Simulation summary

According to r²SCAN, Fe₂Zn₃ in I4/mmm has a site-resolved magnetic moment (Fe) of 2.77 Bohr magnetons.
At the r2SCAN+rVV10 level, AuCsNpS₃ in Cmcm shows a site-resolved magnetic moment (Au) of -0.04 Bohr magnetons and a site-resolved magnetic moment (Np) of 3.00 Bohr magnetons.
According to r²SCAN, AgAuNi in P4/nmm has a site-resolved magnetic moment (Ni) of 0.71 Bohr magnetons.
At the r²SCAN level, Au₂CrPd₅ in I4/mmm shows a site-resolved magnetic moment (Cr) of 3.63 Bohr magnetons and a site-resolved magnetic moment (Au) of 0.04 Bohr magnetons.
According to r²SCAN, FeNi₆Pd in P6̄m2 has a site-resolved magnetic moment (Fe) of 3.22 Bohr magnetons and a site-resolved magnetic moment (Pd) of 0.28 Bohr magnetons.
According to r²SCAN, FeIn₃Ni₁₂ in P4/mmm has a site-resolved magnetic moment (Fe) of 3.19 Bohr magnetons.
According to r²SCAN, Ni₅Pd₄Pt in P4/mmm has a site-resolved magnetic moment (Pt) of 0.39 Bohr magnetons.
At the r²SCAN level, F₆RuSr in P1̄ shows a site-resolved magnetic moment (Ru) of 1.16 Bohr magnetons.